First-principles data

Compound; Symmetry; Theory; Result
CsOs(PO₄)₂; P3̄; r²SCAN; "cesium electric field gradient (V_zz) 6.78 ×10²¹ V/m²; EFG asymmetry (Cs) 0.02; Cs quadrupolar coupling constant C_Q (absolute value) 0.562 MHz; highest-frequency Cs NQR line 0.120 MHz; phosphorus electric field gradient (V_zz) -5.74 ×10²¹ V/m²; EFG asymmetry (P) 0.01"
Ba2ScHfS6; Fm-3m; r2SCAN+rVV10; "barium electric field gradient (V_zz) 0.00 ×10²¹ V/m²; scandium electric field gradient (V_zz) 0.00 ×10²¹ V/m²; hafnium electric field gradient (V_zz) 0.00 ×10²¹ V/m²; sulfur electric field gradient (V_zz) -2.84 ×10²¹ V/m²; EFG asymmetry (S) 0.00; S quadrupolar coupling constant C_Q (absolute value) 4.76 MHz"
MgCoSi2O6; C2/c; r2SCAN+U; "magnesium electric field gradient (V_zz) -2.33 ×10²¹ V/m²; EFG asymmetry (Mg) 0.05; Mg quadrupolar coupling constant C_Q (absolute value) 11.2 MHz; highest-frequency Mg NQR line 3.36 MHz; cobalt electric field gradient (V_zz) 9.78 ×10²¹ V/m²; EFG asymmetry (Co) 0.69"
MnAuAsO; P4/nmm; r²SCAN; "manganese electric field gradient (V_zz) 6.22 ×10²¹ V/m²; EFG asymmetry (Mn) 0.00; Mn quadrupolar coupling constant C_Q (absolute value) 49.6 MHz; highest-frequency Mn NQR line 14.9 MHz; arsenic electric field gradient (V_zz) -4.22 ×10²¹ V/m²; EFG asymmetry (As) 0.00"